DFT results

- CrVO2Br2 (Pmm2): r2SCAN+U+rVV10 shifted to the HSE06 gap calculated energy difference ΔE (absorption onset minus band gap) 0.53 eV, lowest photon energy with direct absorption coefficient α$_{dir}$ ≥ 10 μm⁻¹ 3.48 eV, α at 589 nm (direct transitions only) 0.00 per μm, η$_{max}$ of an ideal 0.5 μm thick solar cell (direct transitions only) 7.0 %
- tetragonal LaSeF: r2SCAN shifted to the HSE06 gap calculated energy difference ΔE (absorption onset minus band gap) 0.68 eV, lowest photon energy with direct absorption coefficient α$_{dir}$ ≥ 10 μm⁻¹ 3.59 eV, α at 589 nm (direct transitions only) 0.063 per μm, η$_{max}$ of an ideal 0.5 μm thick solar cell (direct transitions only) 9.9 %
- LiMg$_2$ScS$_4$ (P2/m): r2SCAN shifted to the HSE06 gap calculated energy difference ΔE (absorption onset minus band gap) 0.48 eV, lowest photon energy with direct absorption coefficient α$_{dir}$ ≥ 10 μm⁻¹ 3.90 eV, α at 589 nm (direct transitions only) 0.00 per μm, η$_{max}$ of an ideal 0.5 μm thick solar cell (direct transitions only) 7.3 %
- Li$_2$SnI$_6$ (P$\bar{3}$1m): r2SCAN+rVV10 shifted to the HSE06 gap calculated energy difference ΔE (absorption onset minus band gap) 0.16 eV, lowest photon energy with direct absorption coefficient α$_{dir}$ ≥ 10 μm⁻¹ 2.35 eV, α at 589 nm (direct transitions only) 5.6 per μm, η$_{max}$ of an ideal 0.5 μm thick solar cell (direct transitions only) 27.0 %
- Ac$_2$GeAt$_2$ (R$\bar{3}$m): r2SCAN+rVV10 shifted to the HSE06 gap calculated energy difference ΔE (absorption onset minus band gap) 0.00 eV, lowest photon energy with direct absorption coefficient α$_{dir}$ ≥ 10 μm⁻¹ 0.90 eV, α at 589 nm (direct transitions only) 18 per μm, η$_{max}$ of an ideal 0.5 μm thick solar cell (direct transitions only) 27.4 %
- Cs$_3$Dy$_3$HfS$_8$ (R$\bar{3}$m): r2SCAN+rVV10 shifted to the HSE06 gap (remark: 4f levels left out) calculated energy difference ΔE (absorption onset minus band gap) 0.65 eV, lowest photon energy with direct absorption coefficient α$_{dir}$ ≥ 10 μm⁻¹ 3.70 eV, α at 589 nm (direct transitions only) 0.00 per μm, η$_{max}$ of an ideal 0.5 μm thick solar cell (direct transitions only) 2.0 %
- Gd2Ti2O5S2 (I4/mmm): r2SCAN shifted to the HSE06 gap calculated energy difference ΔE (absorption onset minus band gap) 0.83 eV, lowest photon energy with direct absorption coefficient α$_{dir}$ ≥ 10 μm⁻¹ 3.65 eV, α at 589 nm (direct transitions only) 0.0076 per μm, η$_{max}$ of an ideal 0.5 μm thick solar cell (direct transitions only) 5.5 %
- TlPbSbBr$_6$ (P$\bar{3}$1c): r2SCAN+rVV10 shifted to the HSE06 gap calculated energy difference ΔE (absorption onset minus band gap) 0.13 eV, lowest photon energy with direct absorption coefficient α$_{dir}$ ≥ 10 μm⁻¹ 3.34 eV, α at 589 nm (direct transitions only) 0.00 per μm, η$_{max}$ of an ideal 0.5 μm thick solar cell (direct transitions only) 6.8 %
- K$_2$TcI$_4$Br$_2$ (C2/m): r2SCAN+rVV10 shifted to the HSE06 gap calculated energy difference ΔE (absorption onset minus band gap) 0.28 eV, lowest photon energy with direct absorption coefficient α$_{dir}$ ≥ 10 μm⁻¹ 2.31 eV, α at 589 nm (direct transitions only) 0.27 per μm, η$_{max}$ of an ideal 0.5 μm thick solar cell (direct transitions only) 17.0 %
- CrWF$_6$ (R$\bar{3}$): r2SCAN+U shifted to the HSE06 gap calculated energy difference ΔE (absorption onset minus band gap) 1.08 eV, lowest photon energy with direct absorption coefficient α$_{dir}$ ≥ 10 μm⁻¹ 3.42 eV, α at 589 nm (direct transitions only) 0.00 per μm, η$_{max}$ of an ideal 0.5 μm thick solar cell (direct transitions only) 1.3 %
- Rb$_4$RhO$_4$ (I4/m): r2SCAN shifted to the HSE06 gap calculated energy difference ΔE (absorption onset minus band gap) 0.19 eV, lowest photon energy with direct absorption coefficient α$_{dir}$ ≥ 10 μm⁻¹ 2.77 eV, α at 589 nm (direct transitions only) 0.00 per μm, η$_{max}$ of an ideal 0.5 μm thick solar cell (direct transitions only) 6.7 %
- BaLaAuSe$_2$S (Cmcm): r2SCAN+rVV10 shifted to the HSE06 gap calculated energy difference ΔE (absorption onset minus band gap) 0.34 eV, lowest photon energy with direct absorption coefficient α$_{dir}$ ≥ 10 μm⁻¹ 3.01 eV, α at 589 nm (direct transitions only) 0.00 per μm, η$_{max}$ of an ideal 0.5 μm thick solar cell (direct transitions only) 12.2 %
- CaCuRhF6 (P42nm): r2SCAN shifted to the HSE06 gap calculated energy difference ΔE (absorption onset minus band gap) 0.04 eV, lowest photon energy with direct absorption coefficient α$_{dir}$ ≥ 10 μm⁻¹ 1.84 eV, α at 589 nm (direct transitions only) 57 per μm, η$_{max}$ of an ideal 0.5 μm thick solar cell (direct transitions only) 26.6 %
- WNBr3 (P-1): r2SCAN+rVV10 shifted to the HSE06 gap calculated energy difference ΔE (absorption onset minus band gap) 0.06 eV, lowest photon energy with direct absorption coefficient α$_{dir}$ ≥ 10 μm⁻¹ 2.40 eV, α at 589 nm (direct transitions only) 0.00 per μm, η$_{max}$ of an ideal 0.5 μm thick solar cell (direct transitions only) 17.2 %
- CuMnInSe$_3$ (Cm): r2SCAN+rVV10 shifted to the HSE06 gap calculated energy difference ΔE (absorption onset minus band gap) 0.13 eV, lowest photon energy with direct absorption coefficient α$_{dir}$ ≥ 10 μm⁻¹ 2.32 eV, α at 589 nm (direct transitions only) 7.4 per μm, η$_{max}$ of an ideal 0.5 μm thick solar cell (direct transitions only) 30.3 %
- Tl$_2$LaCeSe$_4$ (P2/m): r2SCAN+rVV10 shifted to the HSE06 gap calculated energy difference ΔE (absorption onset minus band gap) 1.59 eV, lowest photon energy with direct absorption coefficient α$_{dir}$ ≥ 10 μm⁻¹ 4.24 eV, α at 589 nm (direct transitions only) 0.00 per μm, η$_{max}$ of an ideal 0.5 μm thick solar cell (direct transitions only) 6.0 %